Computed values

| compound | space group | functional | remark | result |
|---|---|---|---|---|
| monoclinic HfNbAu<sub>6</sub> | C2/m, No. 12 | r2SCAN | - | electric field gradient V<sub>zz</sub> at Hf 9.95 ×10²¹ V/m²; absolute value of the nuclear quadrupole coupling constant of hafnium 811 MHz; position of the highest-frequency peak in the hafnium NQR spectrum 173 MHz; electric field gradient V<sub>zz</sub> at Nb 6.30 ×10²¹ V/m²; η<sub>Q</sub>(Nb) 0.16 |
| rhombohedral Fr<sub>2</sub>In(IO<sub>3</sub>)<sub>6</sub> | R-3, No. 148 | HSE06 | - | theoretical spin-resolved band gap (one channel) 4.96 eV |
| rock-salt NbN (100) deposited on rhombohedral BaTiO<sub>3</sub> (11-20) | - | r2SCAN+rVV10 | this method failed a lab check: work of separation | ideal work of separation (W<sub>sep</sub>) 1.50 J m-2 |
| Ca3Al2As4 | C2/c | HSE06 | - | theoretical band gap E<sub>g</sub> 1.7 eV |